Calculated properties

r²SCAN run on ScCoNiIn in F-43m finished: bulk modulus K = 123 GPa